We ran DFT-r2SCAN on the (101) surface of CeCuSb2 in P4/nmm (ending in Sb over CuSb) and found that its moment within spheres of topmost atoms (Ce) is 1.04 μB.
When BaNd₂CoO₅(100) surface in Immm, no. 71 (BaNd₂CoO₅ termination above BaNd₂CoO₅) is calculated with r2SCAN+U (remark: 4f moments left out), the moment within spheres of topmost atoms (Co) is 2.48 μB.
When Mn₂Ge(10-10) surface in P-62m, no. 189 (Mn termination above Ge, Mn and Mn₂Ge) is calculated with DFT-r2SCAN, the moment within spheres of topmost atoms (Mn) is 3.74 μB.
We ran r2SCAN+U on InMoO₄(001) surface in P2₁/c, no. 14 (O termination above O and Mo) and found that its moment within spheres of topmost atoms (Mo) is 0.00 μB.
When Zr₃Fe₂Si₃(021) surface in Cmcm, no. 63 (ZrFe termination above Si) is calculated with DFT-r2SCAN, the moment within spheres of topmost atoms (Fe) is 2.63 μB.
We ran r2SCAN+U on the (1-12) surface of Sr6MnIn(BO3)6 in P-1 (ending in O over O, 2 O, B and Sr) and found that its moment within spheres of topmost atoms (Mn) is 3.08 μB.
We ran r2SCAN+U on MnVO₄(112) surface in Imma, no. 74 (half a layer of O termination above half a layer of Mn, half a layer of O and O) and found that its moment within spheres of topmost atoms (Mn) is 3.14 μB.
We ran DFT-r2SCAN on Sr₂AgIrO₆(010) surface in P-1, no. 2 (O termination above O and O) and found that its moment within spheres of topmost atoms (Ir) is 0.66 μB.